First-principles data

1. trigonal Zn<sub>3</sub>Se<sub>2</sub>Te in #156: PBEsol unit cell volume 145.3 Å³, number of atoms in the cell 6
2. orthorhombic RbGd<sub>2</sub>CuS<sub>4</sub> (rubidium gadolinium copper sulfide) in #63: PBE+U unit cell volume (Z = 4) 779.5 Å³
3. trigonal SnIn<sub>4</sub>Te<sub>7</sub> (tin indium telluride) in #164: rVV10 unit cell volume (12 atoms) 391.7 Å³
4. orthorhombic Cr<sub>2</sub>WO<sub>6</sub> (chromium tungsten oxide) in #60: r2SCAN+U+rVV10 unit cell volume 372.2 Å³, number of atoms in the cell 36, volume per atom 10.34 Å³
5. orthorhombic cesium zinc orthophosphate in #33: r2SCAN unit cell volume (28 atoms) 470.4 Å³, volume per atom 16.80 Å³
6. CsKPa2Se6 in Fm-3m: r2SCAN+rVV10 unit cell volume 1315 Å³, number of atoms in the cell 40
7. Hf4AuCuAl6 in C2/m: MACE-MPA-0 (machine-learned potential) unit cell volume (Z = 2) 411.7 Å³
8. tetragonal molybdenum monoarsenide in #129: PBEsol unit cell volume 61.15 Å³, number of atoms in the cell 4, volume per atom 15.29 Å³
9. monoclinic Cs<sub>2</sub>BaI<sub>4</sub> (cesium barium iodide) in #12: HSE06 unit cell volume 768.4 Å³, number of atoms in the cell 14
10. monoclinic Li<sub>3</sub>AgH<sub>4</sub>Se<sub>4</sub> in #3: HSE06 unit cell volume (Z = 1) 227.8 Å³, volume per atom 18.98 Å³
11. orthorhombic TiNbTe<sub>4</sub> (titanium niobium telluride) in #63: r2SCAN+D4 unit cell volume (Z = 24) 3986 Å³
12. trigonal TlAlPAs in #156: PBE unit cell volume 104.6 Å³, number of formula units Z 1
13. rhombohedral GaB<sub>4</sub>Sb<sub>3</sub>P<sub>2</sub> in #160: PET-OMat-S (machine-learned potential) unit cell volume (hexagonal axes, Z = 3) 536.2 Å³, volume per atom 17.87 Å³
14. cubic ordered Sn<sub>0.5</sub>Ge<sub>0.5</sub> in #216: r2SCAN unit cell volume (8 atoms) 230.1 Å³, volume per atom 28.76 Å³
15. cubic TaNb<sub>6</sub>Sb (tantalum niobium antimonide) in #200: r2SCAN unit cell volume 147.4 Å³, number of atoms in the cell 8, volume per atom 18.43 Å³
16. monoclinic YSbO<sub>2</sub>I<sub>2</sub> in #8: optB86b-vdW unit cell volume (12 atoms) 282.4 Å³
17. Sr2CdBi2 in Cmc21: HISS unit cell volume (20 atoms) 713.3 Å³
18. Si4Ge3C in P-43m: PET-OMat-S (machine-learned potential) unit cell volume 147.5 Å³, number of atoms in the cell 8
19. tetragonal Li<sub>2</sub>EuGeS<sub>4</sub> in #121: r2SCAN unit cell volume (Z = 2) 328.8 Å³
20. A15 Nb<sub>3</sub>Sb: PET-OMAD-S (machine-learned potential) unit cell volume 143.8 Å³, number of formula units Z 2
21. rhombohedral ordered Mg<sub>0.2</sub>Zn<sub>0.8</sub>O in #160: PET-OMAD-S+D3(BJ) (machine-learned potential) unit cell volume (hexagonal axes, 30 atoms) 348.1 Å³, volume per atom 11.60 Å³
22. hexagonal zirconium(III) nitride in #189: OFR2 unit cell volume (6 atoms) 78.26 Å³
23. orthorhombic Ca<sub>10</sub>Ge<sub>16</sub>B<sub>6</sub>O<sub>51</sub> in #32: r2SCAN0 unit cell volume (Z = 2) 1851 Å³
24. Ba3Mg2Cd2Au4 in Imm2: PBEsol unit cell volume 575.8 Å³, number of atoms in the cell 22, volume per atom 26.17 Å³
25. orthorhombic ordered AlP<sub>0.5</sub>As<sub>0.5</sub> in #31: PBEsol unit cell volume 172.9 Å³, number of atoms in the cell 8
26. monoclinic La<sub>2</sub>PdNiCu intermetallic in #11: r2SCAN unit cell volume 218.4 Å³, number of atoms in the cell 10
27. Zr2Co3NiSi4 in P-4m2: LDA unit cell volume 128.9 Å³, number of formula units Z 1
28. monoclinic ordered Ge<sub>0.2</sub>Si<sub>0.8</sub> in #8: SevenNet-0 (machine-learned potential) unit cell volume 419.7 Å³, number of atoms in the cell 20
29. MgSiN2 in R3m: PBE+D3(BJ) unit cell volume (hexagonal axes, Z = 3) 129.3 Å³, volume per atom 10.78 Å³
30. hexagonal SrPd<sub>4</sub>Zn<sub>6</sub> intermetallic in #187: r2SCAN unit cell volume 186.6 Å³, number of atoms in the cell 11
31. triclinic Ag<sub>3</sub>AuHg<sub>4</sub>S<sub>4</sub> (silver gold mercury sulfide) in #2: PBEsol (remark: doubtful: it relaxed to a cell whose proportions differ from the given one's by over 8%) unit cell volume (12 atoms) 274.3 Å³
32. FeCoSi in Pnma: r2SCAN unit cell volume (Z = 4) 132.6 Å³